{"formula": "NbMo4", "sg": "C2/m, monoclinic", "xc": "r²SCAN", "Nb 4d PDOS at E_F (states/eV/Nb atom)": 0.38, "Mo 4d PDOS at E_F (states/eV/Mo atom)": 0.42}
{"formula": "Zr6Ge2N", "sg": "P-31m", "case": "+2% biaxial strain in the (11-20) plane", "xc": "optB88-vdW", "near-Fermi-level density of states (DOS, window half-width ≈ 0.2 eV) [states/eV per atom]": 0.913}
{"formula": "PON", "sg": "P41, tetragonal", "xc": "a learned potential, quasi-harmonic to first order, on a structure that the potential relaxed and DFT didn't", "MLIP-predicted CLTE at room temperature, averaged over the three axes [10⁻⁶/K]": 6.5, "average linear CTE (300–1000 K, MLIP) [10⁻⁶/K]": 8.2, "MLIP-predicted mode-averaged Gruneisen parameter at room temperature": 0.47, "thermal pressure coefficient at room temperature from a machine-learning potential [MPa/K]": 0.90, "linear thermal expansion coefficient along the a axis at room temperature from a machine-learning potential [10⁻⁶/K]": 5.4, "linear thermal expansivity parallel to b at room temperature (machine-learned force field) [10⁻⁶/K]": 5.4}
{"formula": "LaMgSn", "sg": "P63/mmc, hexagonal", "xc": "r²SCAN", "mean imaginary dielectric constant ε₂ due to interband transitions at wavelengths of 800 to 2500 nm": 27}
{"formula": "Sr2Ca3Au2", "sg": "C2/m, monoclinic", "xc": "r²SCAN", "Fermi-level DOS including spin-orbit effects [per eV per atom]": 0.75}
{"formula": "SrGa", "sg": "P-1, triclinic", "xc": "r²SCAN", "unscreened free-carrier plasma energy ħω_p [eV]": 2.43, "smallest eigenvalue of the unscreened plasma frequency tensor [eV]": 2.10, "ħω of the lowest plasmon [eV]": 11.27, "plasmonic FOM (−Re ε/Im ε) at 633 nm": 0.04, "solar absorptivity of the opaque material [%]": 48, "T_lum (film thickness 10 nm) [%]": 28}
{"formula": "La2Pt3AgZn4", "sg": "P-4m2, tetragonal", "xc": "r²SCAN", "cell volume per atom [A^3/atom]": 20}
{"formula": "GaAs0.4375Sb0.5625/In0.4375Al0.5625As on GaP0.375Sb0.625(001)", "xc": "HSE06 + SOC", "CBO (In0.4375Al0.5625As − GaAs0.4375Sb0.5625) [eV]": 0.051, "VBO (GaAs0.4375Sb0.5625 − In0.4375Al0.5625As) [eV]": 0.817, "calculated band gap E_g of GaAs0.4375Sb0.5625 [eV]": 0.711, "calculated band gap E_g of In0.4375Al0.5625As [eV]": 1.579}
{"formula": "LaH2At", "sg": "Pmmn, orthorhombic", "xc": "r²SCAN", "ΔE_hull [meV per atom]": 24, "mass density [g/cm^3]": 7.30, "heat of formation with spin-orbit effects included [eV atom⁻¹]": -0.927}
{"formula": "TeSe2", "sg": "R-3m, rhombohedral", "xc": "HSE", "calculated E_g (direct) [eV]": 0.38, "calculated SOC-corrected band gap [eV]": 0.20, "calculated lowest direct energy gap with spin–orbit effects [eV]": 0.20}
{"formula": "Ca4Bi2O(001) (I4/mmm) deposited on SiC2N4(100) (Pn-3m)", "xc": "r²SCAN+rVV10", "interface separation energy [J m-2]": 1.07, "shortest interfacial contact distance [Å]": 2.38, "interface dipole potential step ΔV [eV]": -2.14}
{"formula": "Zr(0001) contact to WSSe monolayer (S side down)", "xc": "r²SCAN+rVV10", "energy per unit area to separate the interface into unrelaxed slabs [J m-2]": 2.748, "height of the monolayer above the substrate surface [Å]": 1.806, "contact work function [eV]": 4.382, "change in E_vac after adding the 2D layer [eV]": -0.458}